First-principles data

## Hf2IrIn (P4/mmm)
r²SCAN results
volume of the conventional unit cell (4 atoms): 77.40 Å³